Computed values

Q: What does r2SCAN+rVV10 give for non-crystalline (Ge0.54Si0.26Ti0.2)O2 (remark: a learned potential made the glass)?
A: The harmonic heat capacity (100 K) is 0.238 J/(g K), the harmonic heat capacity (150 K) is 0.351 J/(g K), the harmonic heat capacity (200 K) is 0.442 J/(g K), the harmonic heat capacity (250 K) is 0.515 J/(g K), the harmonic heat capacity (300 K) is 0.573 J/(g K) and the harmonic heat capacity (400 K) is 0.657 J/(g K).

Q: What does r2SCAN meta-GGA give for ZnMgSrBa (P4mm, tetragonal)?
A: The absorption of a small sphere in water (400 to 700 nm) is 33 μm²/μm³ and the absorption of a small sphere in water (700 to 1350 nm) is 8.3 μm²/μm³.

Task: estimate the r2SCANh result for ReNa5O6 (C2/m, monoclinic).
Answer: energy of formation -1.9 eV/atom

Task: estimate the r2SCAN+rVV10 with HSE06 band edges result for H_i in α-Bi2O5Se.
Answer: transition level above valence band (+1/-1) 2.88 eV and transition level below conduction band (+1/-1) 1.18 eV

Q: What does r2SCAN+SOC give for holes in LaCsS2 (R-3m, rhombohedral)?
A: The Seebeck coefficient at 900 K (doping 1e+18 per cm³) is 849 μV/K, the Seebeck coefficient at 900 K (doping 1e+19 per cm³) is 651 μV/K, the Seebeck coefficient at 900 K (doping 1e+20 per cm³) is 453 μV/K and the Seebeck coefficient at 900 K (doping 1e+21 per cm³) is 258 μV/K.

Task: estimate the r2SCAN+rVV10 result for C7H13BCl3NTi (P21, monoclinic).
Answer: field gradient Vzz (N) 4.25 ×10²¹ V/m², field gradient's asymmetry (N) 0.70, quadrupole coupling size (N) 2.10 MHz, highest NQR line (N) 1.94 MHz, field gradient Vzz (Ti) -2.19 ×10²¹ V/m² and field gradient's asymmetry (Ti) 0.86

Q: What does r2SCAN with the coupling to phonons give for Al5Pt3Sc2 (Cmc21, orthorhombic)?
A: The Sommerfeld coefficient γ in r2SCAN is 13.81 mJ/(mol K²).

Q: What does r2SCAN meta-GGA give for double perovskite MgBa2TeO6 (at 600 kelvin)?
A: The lattice thermal conductivity is 3.7 W/(m K), the isotopically pure lattice thermal conductivity is 3.7 W/(m K), the lattice thermal conductivity in 100 nm grains is 2.8 W/(m K), the lattice thermal diffusivity is 1.3 mm²/s, the isochoric heat capacity is 2.88 MJ/(m³ K) and the heat capacity weighted anharmonic linewidth percent of frequency is 4.1.

Task: estimate the r2SCAN+U result for SrNi3C4O12 (R32, rhombohedral) (at 300 kelvin).
Answer: lattice thermal conductivity (a) 2.6 W/(m K), lattice thermal conductivity (b) 2.6 W/(m K) and lattice thermal conductivity (c) 3.0 W/(m K)

Task: estimate the r2SCAN meta-GGA result for Ag3Pt (Pm-3m, cubic) (at 300 kelvin).
Answer: frequency below which heat is carried (50%) 66 cm-1 and frequency below which heat is carried (90%) 128 cm-1

Q: What does DD-RSH-CAM with spin-orbit coupling give for AlCdSbSe (I212121, orthorhombic)?
A: The theoretical excess of the least direct gap over the band gap by DD-RSH-CAM is 0.00 eV.

Q: What does DFT-LDA give for MoSe2 (molybdenum diselenide) (P-6m2, hexagonal) (at 4 GPa)?
A: The mean electron mass is 0.48 m_e.
In the lab, MoSe2 (P63/mmc) shows an electron mass of 0.8 m_e (monolayer).